Crystal, Symmetry, Theory, Cell volume V (Z = 4) [Å³], Volume per atom [Å³]
alpha-TeO2, P41212, r²SCAN+D4, 176.6, 14.72